Compound & Space group & observed & Theory & K$_{0}$ [GPa] \\
\hline
orthorhombic tellurium(IV) oxide & #26 & TeO2 (tetragonal, P41212): bulk modulus 44.45 GPa (293 K, isothermal, Hill average from single-crystal constants, ultrasonic pulse) & r²SCAN+rVV10 & 34 \\